Simulation summary

[r2SCAN+rVV10] CuIn₃Se₅ [P1]: largest principal value of the r2SCAN BTE lattice thermal conductivity tensor at room temperature = 3.61 W m⁻¹ K⁻¹
[r2SCAN+rVV10] CdIn₂SnP₄ [I4̄2m], temperature: 300: largest principal value of the r2SCAN BTE lattice thermal conductivity tensor at room temperature = 26.51 W m⁻¹ K⁻¹, isotropic average of the lattice thermal conductivity tensor at room temperature without isotopic disorder (phonon Boltzmann equation, r2SCAN meta-GGA) = 27.42 W m⁻¹ K⁻¹, 4ph scattering rate Γ_4ph normalised by the total rate for heat-carrying modes at room temperature (BTE with r2SCAN force constants) = 19.4 %, mean free path above which phonons carry half of the heat at room temperature (Boltzmann transport, r²SCAN) = 458.5 nm, a-axis lattice thermal conductivity at room temperature (r2SCAN, phonon BTE) = 26.51 W m⁻¹ K⁻¹, κ_L along b at room temperature (r2SCAN, phonon BTE) = 26.51 W m⁻¹ K⁻¹
[r2SCAN+rVV10] Y₃AlTe₄Se₂ [Cmc2₁], temperature: 300: largest principal value of the r2SCAN BTE lattice thermal conductivity tensor at room temperature = 2.68 W m⁻¹ K⁻¹, isotropic average of the lattice thermal conductivity tensor at room temperature without isotopic disorder (phonon Boltzmann equation, r2SCAN meta-GGA) = 2.32 W m⁻¹ K⁻¹, 4ph scattering rate Γ_4ph normalised by the total rate for heat-carrying modes at room temperature (BTE with r2SCAN force constants) = 3.9 %, mean free path above which phonons carry half of the heat at room temperature (Boltzmann transport, r²SCAN) = 51.3 nm, a-axis lattice thermal conductivity at room temperature (r2SCAN, phonon BTE) = 2.42 W m⁻¹ K⁻¹, κ_L along b at room temperature (r2SCAN, phonon BTE) = 1.80 W m⁻¹ K⁻¹
[r²SCAN] CaGeN [C2/m], temperature: 300 (remark: without scattering by electrons): largest principal value of the r2SCAN BTE lattice thermal conductivity tensor at room temperature = 6.27 W m⁻¹ K⁻¹, isotropic average of the lattice thermal conductivity tensor at room temperature without isotopic disorder (phonon Boltzmann equation, r2SCAN meta-GGA) = 4.71 W m⁻¹ K⁻¹, a-axis lattice thermal conductivity at room temperature (r2SCAN, phonon BTE) = 3.21 W m⁻¹ K⁻¹, κ_L along b at room temperature (r2SCAN, phonon BTE) = 4.50 W m⁻¹ K⁻¹, c-axis phonon thermal conductivity κ_ph at room temperature (Boltzmann transport equation, r²SCAN meta-GGA) = 5.03 W m⁻¹ K⁻¹
[r²SCAN] YAl3O6 [C2/m], temperature: 300, grain: 20: largest principal value of the r2SCAN BTE lattice thermal conductivity tensor at room temperature = 16.78 W m⁻¹ K⁻¹, isotropic average of the lattice thermal conductivity tensor at room temperature without isotopic disorder (phonon Boltzmann equation, r2SCAN meta-GGA) = 15.61 W m⁻¹ K⁻¹, 4ph scattering rate Γ_4ph normalised by the total rate for heat-carrying modes at room temperature (BTE with r2SCAN force constants) = 3.1 %, mean free path above which phonons carry half of the heat at room temperature (Boltzmann transport, r²SCAN) = 18.5 nm, a-axis lattice thermal conductivity at room temperature (r2SCAN, phonon BTE) = 16.75 W m⁻¹ K⁻¹, κ_L along b at room temperature (r2SCAN, phonon BTE) = 16.07 W m⁻¹ K⁻¹
[r²SCAN] KNaGeO₃ [Pna2₁]: largest principal value of the r2SCAN BTE lattice thermal conductivity tensor at room temperature = 1.66 W m⁻¹ K⁻¹
[r²SCAN] ZnBeTe₂ [P4̄m2], temperature: 300: largest principal value of the r2SCAN BTE lattice thermal conductivity tensor at room temperature = 21.33 W m⁻¹ K⁻¹, isotropic average of the lattice thermal conductivity tensor at room temperature without isotopic disorder (phonon Boltzmann equation, r2SCAN meta-GGA) = 22.07 W m⁻¹ K⁻¹, 4ph scattering rate Γ_4ph normalised by the total rate for heat-carrying modes at room temperature (BTE with r2SCAN force constants) = 11.0 %, mean free path above which phonons carry half of the heat at room temperature (Boltzmann transport, r²SCAN) = 109.6 nm, a-axis lattice thermal conductivity at room temperature (r2SCAN, phonon BTE) = 21.33 W m⁻¹ K⁻¹, κ_L along b at room temperature (r2SCAN, phonon BTE) = 21.33 W m⁻¹ K⁻¹
[r²SCAN] Ag₂InGaTe₄ [I4̄]: largest principal value of the r2SCAN BTE lattice thermal conductivity tensor at room temperature = 1.71 W m⁻¹ K⁻¹, proportion of κ_lat remaining with grain-boundary scattering in 50 nm grains at room temperature (r²SCAN meta-GGA) = 42.6 %
[r²SCAN] Ag₂ZnGeTeS₃ [Cm]: largest principal value of the r2SCAN BTE lattice thermal conductivity tensor at room temperature = 1.35 W m⁻¹ K⁻¹
[r2SCAN+rVV10] BeSnSb₂ [I4̄2d]: largest principal value of the r2SCAN BTE lattice thermal conductivity tensor at room temperature = 21.05 W m⁻¹ K⁻¹, increase in lattice thermal conductivity on isotopic purification at room temperature (dispersion-corrected r2SCAN) = 2.77 %
[r2SCAN+rVV10] SnSi₂S₆ [C2/c]: largest principal value of the r2SCAN BTE lattice thermal conductivity tensor at room temperature = 3.13 W m⁻¹ K⁻¹
[r²SCAN] Ba₂LaAgHf₄O₁₂ [Pm], temperature: 300: largest principal value of the r2SCAN BTE lattice thermal conductivity tensor at room temperature = 2.00 W m⁻¹ K⁻¹, isotropic average of the lattice thermal conductivity tensor at room temperature without isotopic disorder (phonon Boltzmann equation, r2SCAN meta-GGA) = 1.83 W m⁻¹ K⁻¹, 4ph scattering rate Γ_4ph normalised by the total rate for heat-carrying modes at room temperature (BTE with r2SCAN force constants) = 15.3 %, mean free path above which phonons carry half of the heat at room temperature (Boltzmann transport, r²SCAN) = 2.2 nm, a-axis lattice thermal conductivity at room temperature (r2SCAN, phonon BTE) = 2.00 W m⁻¹ K⁻¹, κ_L along b at room temperature (r2SCAN, phonon BTE) = 1.63 W m⁻¹ K⁻¹
[r2SCAN+rVV10] In₂TeSe₄ [I4/m]: largest principal value of the r2SCAN BTE lattice thermal conductivity tensor at room temperature = 3.94 W m⁻¹ K⁻¹, lattice thermal conductivity relative to bulk for a grain size of 50 nm at room temperature (dispersion-corrected r2SCAN) = 52 %
[r2SCAN+rVV10] Hg2BeTe3 [Cmc21]: largest principal value of the r2SCAN BTE lattice thermal conductivity tensor at room temperature = 0.78 W m⁻¹ K⁻¹, increase in lattice thermal conductivity on isotopic purification at room temperature (dispersion-corrected r2SCAN) = 0.2 %
[r²SCAN] Y₃ScSi₄O₁₄ [P2], temperature: 300: largest principal value of the r2SCAN BTE lattice thermal conductivity tensor at room temperature = 7.70 W m⁻¹ K⁻¹, isotropic average of the lattice thermal conductivity tensor at room temperature without isotopic disorder (phonon Boltzmann equation, r2SCAN meta-GGA) = 6.45 W m⁻¹ K⁻¹, 4ph scattering rate Γ_4ph normalised by the total rate for heat-carrying modes at room temperature (BTE with r2SCAN force constants) = 9.7 %, mean free path above which phonons carry half of the heat at room temperature (Boltzmann transport, r²SCAN) = 51.8 nm, a-axis lattice thermal conductivity at room temperature (r2SCAN, phonon BTE) = 7.61 W m⁻¹ K⁻¹, κ_L along b at room temperature (r2SCAN, phonon BTE) = 4.72 W m⁻¹ K⁻¹
[r²SCAN] ordered Mg₀.₅Zn₀.₅O [R3̄m], temperature: 300, grain: 20: largest principal value of the r2SCAN BTE lattice thermal conductivity tensor at room temperature = 12.29 W m⁻¹ K⁻¹, isotropic average of the lattice thermal conductivity tensor at room temperature without isotopic disorder (phonon Boltzmann equation, r2SCAN meta-GGA) = 11.83 W m⁻¹ K⁻¹, 4ph scattering rate Γ_4ph normalised by the total rate for heat-carrying modes at room temperature (BTE with r2SCAN force constants) = 11.0 %, mean free path above which phonons carry half of the heat at room temperature (Boltzmann transport, r²SCAN) = 16.5 nm, a-axis lattice thermal conductivity at room temperature (r2SCAN, phonon BTE) = 12.29 W m⁻¹ K⁻¹, κ_L along b at room temperature (r2SCAN, phonon BTE) = 12.29 W m⁻¹ K⁻¹
[r²SCAN] Ba₅Ga₆O₁₄ [P2₁/c], temperature: 300: largest principal value of the r2SCAN BTE lattice thermal conductivity tensor at room temperature = 1.59 W m⁻¹ K⁻¹, isotropic average of the lattice thermal conductivity tensor at room temperature without isotopic disorder (phonon Boltzmann equation, r2SCAN meta-GGA) = 1.41 W m⁻¹ K⁻¹, 4ph scattering rate Γ_4ph normalised by the total rate for heat-carrying modes at room temperature (BTE with r2SCAN force constants) = 11.8 %, mean free path above which phonons carry half of the heat at room temperature (Boltzmann transport, r²SCAN) = 13.4 nm, a-axis lattice thermal conductivity at room temperature (r2SCAN, phonon BTE) = 1.55 W m⁻¹ K⁻¹, κ_L along b at room temperature (r2SCAN, phonon BTE) = 1.51 W m⁻¹ K⁻¹
[r²SCAN] ZnBe₂S₃ [I4̄m2], temperature: 300: largest principal value of the r2SCAN BTE lattice thermal conductivity tensor at room temperature = 34.85 W m⁻¹ K⁻¹, isotropic average of the lattice thermal conductivity tensor at room temperature without isotopic disorder (phonon Boltzmann equation, r2SCAN meta-GGA) = 30.72 W m⁻¹ K⁻¹, 4ph scattering rate Γ_4ph normalised by the total rate for heat-carrying modes at room temperature (BTE with r2SCAN force constants) = 5.7 %, mean free path above which phonons carry half of the heat at room temperature (Boltzmann transport, r²SCAN) = 206.8 nm, a-axis lattice thermal conductivity at room temperature (r2SCAN, phonon BTE) = 34.85 W m⁻¹ K⁻¹, κ_L along b at room temperature (r2SCAN, phonon BTE) = 34.85 W m⁻¹ K⁻¹
[r²SCAN] Cs₂AgNbSe₄ [Fddd]: largest principal value of the r2SCAN BTE lattice thermal conductivity tensor at room temperature = 0.55 W m⁻¹ K⁻¹
[r²SCAN] CuBe₁₈BSe₁₆S₄ [P4̄2m], temperature: 300: largest principal value of the r2SCAN BTE lattice thermal conductivity tensor at room temperature = 37.29 W m⁻¹ K⁻¹, isotropic average of the lattice thermal conductivity tensor at room temperature without isotopic disorder (phonon Boltzmann equation, r2SCAN meta-GGA) = 38.50 W m⁻¹ K⁻¹, 4ph scattering rate Γ_4ph normalised by the total rate for heat-carrying modes at room temperature (BTE with r2SCAN force constants) = 5.2 %, mean free path above which phonons carry half of the heat at room temperature (Boltzmann transport, r²SCAN) = 254.4 nm, a-axis lattice thermal conductivity at room temperature (r2SCAN, phonon BTE) = 37.29 W m⁻¹ K⁻¹, κ_L along b at room temperature (r2SCAN, phonon BTE) = 37.29 W m⁻¹ K⁻¹
[r²SCAN] ErAgO2 [R-3m]: largest principal value of the r2SCAN BTE lattice thermal conductivity tensor at room temperature = 14.20 W m⁻¹ K⁻¹, relative increase in r²SCAN κ_lat at room temperature on removing phonon-isotope scattering = 0.98 %
[r2SCAN+rVV10] Te8S [C2], temperature: 300: largest principal value of the r2SCAN BTE lattice thermal conductivity tensor at room temperature = 1.50 W m⁻¹ K⁻¹, isotropic average of the lattice thermal conductivity tensor at room temperature without isotopic disorder (phonon Boltzmann equation, r2SCAN meta-GGA) = 1.12 W m⁻¹ K⁻¹, 4ph scattering rate Γ_4ph normalised by the total rate for heat-carrying modes at room temperature (BTE with r2SCAN force constants) = 7.6 %, mean free path above which phonons carry half of the heat at room temperature (Boltzmann transport, r²SCAN) = 20.0 nm, a-axis lattice thermal conductivity at room temperature (r2SCAN, phonon BTE) = 1.00 W m⁻¹ K⁻¹, κ_L along b at room temperature (r2SCAN, phonon BTE) = 0.83 W m⁻¹ K⁻¹